Computed values

Calculations on trigonal Rb₃LiPu₂O₉ (#164) with r2SCAN yield a total spin moment of 0.00 μB per formula unit. With PBE, we obtain for beta-HfNCl a total spin moment of 0.00 μB per formula unit. Calculations on monoclinic Cu₂CdSnTeSe₃ (#8) with r2SCAN+rVV10 yield a total spin moment of 0.00 μB per formula unit. With r2SCAN, we obtain for monoclinic CoIn₇Ga₈Al₁₆O₄₈ (#5) (remark: the magnetic order is undecided) a total spin moment of 4.0 μB per formula unit. Calculations on monoclinic Cr₂WO₅ (#15) with r2SCAN+U yield a total spin moment of 0.00 μB per formula unit. With HSE06, we obtain for cubic NaMoIn₂F₆ (#225) (remark: another spin order may be lower) a total spin moment of 3.0 μB per formula unit. Calculations on VTe2 (P-3m1) with HSE12 (remark: other calculations of this phase find no net moment) yield a total spin moment of 1.46 μB per formula unit. Calculations on orthorhombic GdYFe₂O₆ (#26) with r2SCAN+U yield a total spin moment of 0.00 μB per formula unit. Calculations on rutile CrO₂ with HSE06 (remark: not the ground state) yield a total spin moment of 0.00 μB per formula unit. With r2SCAN+rVV10, we obtain for rhombohedral CaPbO₃ (#161) a total spin moment of 0.00 μB per formula unit. With r2SCAN, we obtain for orthorhombic GdBS₃ (#33) a total spin moment of 0.00 μB per formula unit. With r2SCAN, we obtain for BeGaAsTe (P1) a total spin moment of 0.00 μB per formula unit. Calculations on tetragonal TiV₄MoSi₂ (#115) with r2SCAN (remark: the magnetic order is undecided) yield a total spin moment of 1.43 μB per formula unit. Calculations on monoclinic Fe₄PdF₁₅ (#5) with r2SCAN+U yield a total spin moment of 0.00 μB per formula unit. Calculations on cubic Hf₂TcPd (#225) with PBEsol yield a total spin moment of 0.00 μB per formula unit. With r2SCAN, we obtain for monoclinic CoSb₂ (#14) (remark: the magnetic order is undecided) a total spin moment of 0.15 μB per formula unit.